DFT results

Ba2FeIn2O6 (C2/m) was studied in PBE+U, where its volume of the conventional unit cell (Z = 2) equals 364.3 Å³ and its volume per atom equals 16.56 Å³.

Within r2SCAN meta-GGA, LiAgO2 (Cmme) is found to have a volume of the conventional unit cell (Z = 4) of 181.0 Å³.

Within r2SCAN meta-GGA, Mg2YPt2 (I4/mmm) is found to have a volume of the conventional unit cell (Z = 2) of 198.2 Å³.

tetragonal Al$_{2}$VO$_{4}$ (P4$_{1}$22) was studied in r2SCAN meta-GGA, where its volume of the conventional unit cell (28 atoms) equals 266.3 Å³.

rhombohedral Sb (R-3m) was studied in PW91, where its volume of the conventional unit cell (hexagonal axes) equals 189.6 Å³ and its number of atoms in the cell equals 6.

Within DFT (PBEsol), orthorhombic TaNbMo$_{2}$P$_{4}$ (Amm2) is found to have a volume of the conventional unit cell (16 atoms) of 236.9 Å³.

orthorhombic TiSi (Cmmm) was studied in DFT (PBE), where its volume of the conventional unit cell (Z = 2) equals 58.84 Å³.

Within r2SCAN meta-GGA, hexagonal ZnPbSi (P6$_{3}$/mmc) is found to have a volume of the conventional unit cell of 129.1 Å³ and a number of formula units Z of 2.

tetragonal SrMg$_{2}$Ir$_{2}$ (I4/mmm) was studied in r2SCAN meta-GGA, where its volume of the conventional unit cell equals 211.5 Å³, its number of formula units Z equals 2 and its volume per atom equals 21.15 Å³.

Within r2SCAN meta-GGA, orthorhombic KTlS$_{3}$ (Cmc2$_{1}$) is found to have a volume of the conventional unit cell of 540.5 Å³, a number of formula units Z of 4 and a volume per atom of 27.03 Å³.

RuIr2Zn6Pd3 (Cmmm) was studied in r2SCAN meta-GGA, where its volume of the conventional unit cell (Z = 2) equals 328.0 Å³.

trigonal CaMg$_{2}$N$_{2}$ (P-3m1) was studied in r2SCAN meta-GGA, where its volume of the conventional unit cell (Z = 1) equals 65.35 Å³ and its volume per atom equals 13.07 Å³.

Within DFT (PBEsol), MgCdCuO3 (Cm) is found to have a volume of the conventional unit cell (24 atoms) of 309.9 Å³.

Within DFT (PBEsol), PdAuSn8 (C222) is found to have a volume of the conventional unit cell of 483.5 Å³ and a number of atoms in the cell of 20.

AlCu (R-3m) was studied in EAM (force field) (remark: doubtful: it relaxed to a cell whose proportions differ from the given one's by over 8%), where its volume of the conventional unit cell (hexagonal axes, 6 atoms) equals 86.50 Å³.

Within r²SCAN+rVV10, Ho3GaS6 (Cmc21) is found to have a volume of the conventional unit cell of 886.4 Å³, a number of formula units Z of 4 and a volume per atom of 22.16 Å³.

Hf3SnO8 (Cmmm) was studied in SevenNet-l3i5 (machine-learned potential), where its volume of the conventional unit cell (24 atoms) equals 264.9 Å³.

tetragonal Ti$_{3}$Ge$_{3}$Sb$_{2}$S (P4/nmm) was studied in r2SCAN meta-GGA, where its volume of the conventional unit cell (Z = 2) equals 320.4 Å³.

rhombohedral Pd$_{2}$AuSe$_{6}$ (R-3) was studied in r²SCAN+rVV10, where its volume of the conventional unit cell (hexagonal axes) equals 543.0 Å³ and its number of formula units Z equals 3.

Within HSE06 hybrid DFT, CdSrO2 (P3_121) is found to have a volume of the conventional unit cell of 214.8 Å³ and a number of atoms in the cell of 12.

orthorhombic HfTaGe (Fmmm) was studied in r²SCAN+SOC, where its volume of the conventional unit cell equals 426.5 Å³ and its number of atoms in the cell equals 24.

Sr2CaWO6 (P21/c) was studied in optB86b-vdW, where its volume of the conventional unit cell (20 atoms) equals 277.2 Å³.

Within r2SCAN meta-GGA, orthorhombic PaSbO$_{4}$ (Pna2$_{1}$) is found to have a volume of the conventional unit cell of 398.9 Å³, a number of formula units Z of 4 and a volume per atom of 16.62 Å³.

Within r2SCAN meta-GGA, orthorhombic FrAuGa (Cmce) is found to have a volume of the conventional unit cell of 876.5 Å³ and a number of formula units Z of 8.

monoclinic Ca$_{3}$Ce$_{2}$UAs$_{6}$ (C2/m) was studied in r²SCAN+rVV10, where its volume of the conventional unit cell (24 atoms) equals 629.5 Å³.

Within r2SCAN meta-GGA, orthorhombic CaAg$_{2}$GeS$_{4}$ (I222) is found to have a volume of the conventional unit cell of 349.8 Å³ and a number of atoms in the cell of 16.

Na2PtAs2 (Cmcm) was studied in DFT (PBE), where its volume of the conventional unit cell (20 atoms) equals 461.2 Å³.

orthorhombic TiW$_{2}$NbSi$_{4}$ (Pmm2) was studied in WC, where its volume of the conventional unit cell (Z = 1) equals 118.9 Å³.

orthorhombic VMnP (Pnma) was studied in r2SCAN meta-GGA, where its volume of the conventional unit cell equals 143.4 Å³ and its number of formula units Z equals 4.

Within DFT (PBE), triclinic Mg$_{3}$(BO$_{3}$)I$_{3}$ (P-1) is found to have a volume of the conventional unit cell (20 atoms) of 604.4 Å³.

orthorhombic La$_{2}$Cu (Pnnm) was studied in BEEF-vdW, where its volume of the conventional unit cell (6 atoms) equals 194.7 Å³ and its volume per atom equals 32.46 Å³.

orthorhombic MgSnAs$_{2}$ (Ima2) was studied in MACE-MPA-0 (machine-learned potential), where its volume of the conventional unit cell equals 567.0 Å³ and its number of formula units Z equals 4.